Computed values

PdNiF$_{10}$ (P$\bar{1}$, no. 2) by rev-vdW-DF2 → cell volume V (12 atoms) 146.3 Å³
CoCuS$_2$ (P2$_1$/m, no. 11) by LDA+U → unit cell volume 120.7 Å³, number of atoms in the cell 8
dimorphite (As4S3) (Pnma) by SevenNet-0+D3(BJ) (machine-learned potential) (remark: doubtful: it relaxed to a cell whose proportions differ from the given one's by over 8%) → unit cell volume 677.8 Å³, number of formula units Z 4
WRu3O8 (P2/m) by r2SCAN meta-GGA → unit-cell volume (Z = 1) 128.9 Å³, volume per atom 10.74 Å³
Cu$_2$BiKCl$_6$ (R$\bar{3}$, no. 148) by r2SCAN+rVV10 → conventional cell volume (hexagonal axes) 823.2 Å³, number of atoms in the cell 30, volume per atom 27.44 Å³
MoTaTi$_4$Zr$_2$Ge$_4$ (I4mm, no. 107) by r2SCAN meta-GGA → volume of the conventional unit cell 404.6 Å³, number of formula units Z 2
Pb$_2$Pd$_3$Te$_2$ (Pmmn, no. 59) by r2SCAN meta-GGA → cell volume V 342.9 Å³, number of formula units Z 2
AuPd$_8$ (C2/m, no. 12) by GFN1-xTB (tight binding) → volume of the unit cell 291.5 Å³, number of atoms in the cell 18, volume per atom 16.20 Å³
AlCuTl$_2$S$_3$ (Cm, no. 8) by r2SCAN+rVV10 → unit-cell volume 334.5 Å³, number of atoms in the cell 14, volume per atom 23.89 Å³
BiSbSeTe$_2$ (R3m, no. 160) by PET-MAD-S 1.6+D3(BJ) (machine-learned potential) → cell volume (hexagonal axes) 476.0 Å³, number of formula units Z 3
Ga$_3$AlS$_4$F$_4$ (P3m1, no. 156) by HSE06+D3 → cell volume V 233.1 Å³, number of atoms in the cell 12
GaB15As8P8 (C2) by r2SCANh → unit cell volume (Z = 2) 834.6 Å³
NiTiSi$_4$ (C2/m, no. 12) by HSEsol+SOC → volume of the unit cell (Z = 2) 170.3 Å³
MgCaNa$_2$As$_2$ (P$\bar{4}$m2, no. 115) by BLYP → unit-cell volume (Z = 1) 165.4 Å³
WMoS4 (P-6m2) by SevenNet-0+D3(BJ) (machine-learned potential) → unit-cell volume 103.0 Å³, number of atoms in the cell 6
2H-WS$_2$ (P6$_3$/mmc, no. 194) by r2SCAN+rVV10 → cell volume (6 atoms) 108.7 Å³
Sn$_3$GaCo$_2$ (Fmm2, no. 42) by BEEF-vdW → unit-cell volume (24 atoms) 427.3 Å³, volume per atom 17.81 Å³
Ru$_7$Co (Fm$\bar{3}$m, no. 225) by DFT-LDA → unit-cell volume (32 atoms) 407.8 Å³
CdHg4S4Te (I-4m2) by DFT (PBEsol) → cell volume V 538.0 Å³, number of formula units Z 2
Li2La (Fd-3m) by SevenNet-l3i5 (machine-learned potential) → unit cell volume 629.7 Å³, number of formula units Z 8
NbTe2 (Pa-3) by PBE+D3(BJ) → volume of the conventional unit cell 314.7 Å³, number of formula units Z 4
cubic CaRbF$_3$ by PBE0 → cell volume 89.70 Å³, number of formula units Z 1
Ni$_3$AsS (Pmc2$_1$, no. 26) by DFT (PBEsol) → unit cell volume (Z = 2) 134.7 Å³
AlCuNi$_2$ (Fmmm, no. 69) by HSE06 hybrid DFT → unit-cell volume (Z = 4) 181.5 Å³